- CaCdV₂O₇ in C2, no. 5: r2SCAN+D3(BJ)-ATM formation enthalpy -2.6 eV atom⁻¹
- TiMnRh2 in P4/mmm: DFT (r2SCAN) (remark: doubtful: it includes the strain energy of another functional's geometry) formation enthalpy -0.8 eV atom⁻¹
- Rb₂PdPoO₆ in P3̄m1, no. 164: DFT (r2SCAN) formation enthalpy -1.0 eV atom⁻¹
- Ni₂Ag₃ in R3̄m, no. 166: MACE-MPA-0 (machine-learned potential) formation enthalpy 0.2 eV atom⁻¹
- palladium aluminate in C2/m, no. 12: DFT (r2SCAN) formation enthalpy -2.5 eV atom⁻¹
- V₆WRu₅ in Cmmm, no. 65: DFT (r2SCAN) formation enthalpy -0.3 eV atom⁻¹
- AuAg in I41/amd: hybrid DFT (HSE06) formation enthalpy -0.1 eV atom⁻¹ [measured: Ag0.5Au0.5 (alloy, Fm-3m): formation enthalpy = -0.95 kcal/mol (solid solution)]
- ammonium metaarsenite in P2₁/c, no. 14: r2SCAN+rVV10 formation enthalpy -0.8 eV atom⁻¹